First-principles data

Compound, Space group, Method, Result
monoclinic Na3Fe4O8, "C2/m, No. 12", r²SCAN, volume of the unit cell (30 atoms) 333.0 Å³
monoclinic PtCo2NiSi4, "Pm, No. 6", PET-OMat-S (machine-learned potential), volume of the unit cell (Z = 1) 102.2 Å³